First-principles data

At the PET-OMat-S (machine-learned potential) level, PdPtNi6 in P4/mmm shows a unit cell volume of 96.45 Å³ and a number of formula units Z of 1.
At the r²SCAN level, orthorhombic Nd3Co3Ga in Cmcm shows a unit cell volume (28 atoms) of 584.6 Å³.
According to r2SCAN+U, monoclinic Fe7O10 in C2/m has a cell volume (Z = 2) of 377.7 Å³.
According to LDA, hexagonal Ta4AuC2S in P-6m2 has a cell volume (8 atoms) of 109.5 Å³ and a volume per atom of 13.69 Å³.
According to GGA-PBEsol, monoclinic AuInSn in P2/m has a unit cell volume (6 atoms) of 135.7 Å³ and a volume per atom of 22.62 Å³.
According to LDA+U, tetragonal LSAO in I4mm has a unit cell volume of 170.8 Å³ and a number of atoms in the cell of 14.
According to GGA-PBEsol, A15 Nb3Sn in Pm-3n has a cell volume V of 145.1 Å³, a number of atoms in the cell of 8 and a volume per atom of 18.14 Å³.
At the r²SCAN level, tetragonal MgCu2SnTe4 in I-42m shows a unit cell volume of 479.8 Å³, a number of atoms in the cell of 16 and a volume per atom of 29.99 Å³.